Computed values

- PdBi₂ (I4/mmm): PBEsol with the coupling to phonons Sommerfeld coefficient 5.51 mJ/(mol K²); vs measured: Sommerfeld coefficient 7.56 mJ/(mol K²) (β, single crystal, specific heat)